DFT (PBE) predicts that In2NSb in R3m (remark: doubtful) has a ⟨vF⟩ of 4.734 10⁵ m/s.
DFT (PBEsol) predicts that NbC (niobium(IV) carbide) in P6₃/mmc (remark: doubtful) has a ⟨vF⟩ of 4.271 10⁵ m/s.
DFT (PBEsol) predicts that CaGe in Cmcm (remark: doubtful) has a ⟨vF⟩ of 3.823 10⁵ m/s.
WC predicts that α-ditantalum carbide (remark: doubtful) has a ⟨vF⟩ of 4.018 10⁵ m/s.
DFT (PBE) gives cubic rhenium(VI) oxide in Pm-3m a ⟨vF⟩ of 8.686 10⁵ m/s.
DFT-LDA gives Janus PtSSe a ⟨vF⟩ of 4.345 10⁵ m/s.
DFT (PBEsol) gives B2 cobalt monoaluminide in Pm-3m (remark: doubtful) a ⟨vF⟩ of 2.957 10⁵ m/s.
r2SCAN meta-GGA predicts that TiCoCu2 in P4mm has a ⟨vF⟩ of 2.798 10⁵ m/s, a free-carrier plasma energy averaged over all directions of 3.556 eV, an in-plane Drude plasma frequency of 4.143 eV, a c-axis Drude plasma frequency of 1.897 eV, an orientationally averaged ρλ figure of merit of 15.25 10⁻¹⁶ Ω m² and an in-plane ρ0 × λ (⊥ c) of 11.26 10⁻¹⁶ Ω m².
r2SCAN meta-GGA predicts that Sn2CuIn in P-6m2 (remark: doubtful) has a ⟨vF⟩ of 10.99 10⁵ m/s.
DFT-LDA predicts that IrHg₂ in P4/mmm (remark: doubtful) has a ⟨vF⟩ of 7.363 10⁵ m/s.
revTPSS gives B19 MoIr a ⟨vF⟩ of 5.790 10⁵ m/s.